Calculated properties

compound; space group; method; result
GeLa4O18SiTi4; Cm; r2SCAN; "cell volume V 708.0 Å³; number of formula units Z 2; volume per atom 12.64 Å³"
SiSnZn5; P4/mmm; HSE06; "cell volume V 126.1 Å³; number of formula units Z 1"
ScY2; Cmcm; PBEsol; "cell volume V 343.3 Å³; number of formula units Z 4"
titanium diantimonide; I4/mcm; r2SCAN; "cell volume V 260.2 Å³; number of formula units Z 4; volume per atom 21.68 Å³"